compound	symmetry	case	theory	result
Mg3Zn3Se5Te	#156	-	AM05	theoretical band gap 0.87 eV
SrCuPdF6	#5	-	r²SCAN+U	field gradient Vzz (Sr) -2.56 ×10²¹ V/m²; field gradient's asymmetry (Sr) 0.14; quadrupole coupling size (Sr) 18.9 MHz; highest NQR line (Sr) 3.14 MHz; field gradient Vzz (Cu) 29.9 ×10²¹ V/m²; field gradient's asymmetry (Cu) 0.02
Zr3NbC4(01-12) surface	#166	top layer half a plane of Zr, then 2 C	r2SCAN meta-GGA	work function 2.41 eV
LuTiGa	#129	-	HSE06 hybrid DFT	lowest optical phonon at the zone centre (negative if imaginary) 83.96 cm⁻¹
Y4ZrN5	#87	-	anisotropic Eliashberg theory in r²SCAN	superconducting temperature by anisotropic Eliashberg theory in r2SCAN, with any correction for spin-orbit coupling 0.3 K
VSb	#129	-	r²SCAN+rVV10	formation energy 0.20 eV per atom
NiSn	#194	same cell size and shape as AuSn	MACE-MPA-0 (machine-learned potential)	lowest optical phonon at the zone centre (negative if imaginary) 63.23 cm⁻¹
Ti2NbIr5	#55	-	r2SCAN meta-GGA	volume 15.0 Å³ per atom